Computed values

According to r2SCAN, double perovskite Sr2CoIrO6 (C2/m) has a magnetic moment of 6.0 μB/formula unit.
At the PBE+U level, Sr3ReCrO7 (I4mm) shows a magnetic moment of 0.00 μB/formula unit.
According to r2SCAN, Au$_{2}$Cu$_{6}$Pt$_{4}$Y (Immm) has a magnetic moment of 0.00 μB/formula unit.
According to PBEsol, AgCuNi2O4 (P-6m2) (remark: another spin order may be lower) has a magnetic moment of 1.81 μB/formula unit.
According to r2SCAN+U, AsCuO$_{4}$Tl$_{2}$ (P2$_{1}$/c) has a magnetic moment of 0.00 μB/formula unit.
At the HSE06 level, KAlH4 (P42/nmc) shows a magnetic moment of 0.00 μB/formula unit.
At the r2SCAN+rVV10 level, NdFeTe3 (P-1) (remark: 4f moments left out) shows a magnetic moment of 0.00 μB/formula unit.
At the r2SCAN+rVV10 level, Al$_{4}$Ga$_{2}$O$_{10}$ (Pnnm) shows a magnetic moment of 0.00 μB/formula unit.
At the SOGGA level, S$_{5}$TeV$_{2}$Zr (P3m1) (remark: another spin order may be lower) shows a magnetic moment of 1.49 μB/formula unit.
At the r2SCAN level, CdHo$_{6}$Ir$_{2}$ (P-6) (remark: 4f moments left out; the magnetic order is undecided) shows a magnetic moment of 0.58 μB/formula unit.
At the HSE06 level, LaO$_{6}$ScTe (P312) shows a magnetic moment of 0.00 μB/formula unit.
According to r2SCAN, Ca$_{25}$NiS$_{24}$ (Immm) has a magnetic moment of 0.00 μB/formula unit.